First-principles data

iodine(I) chloride (ICl) (P21/c, no. 14) was studied in DFT (PBE) (remark: it relaxed far from the starting structure), where its unit cell volume equals 796.3 Å³, its number of atoms in the cell equals 16 and its volume per atom equals 49.77 Å³.

AlIrHfMg (F-43m, no. 216) was studied in PET-MAD-S 1.6 (machine-learned potential), where its unit cell volume equals 262.8 Å³ and its number of atoms in the cell equals 16.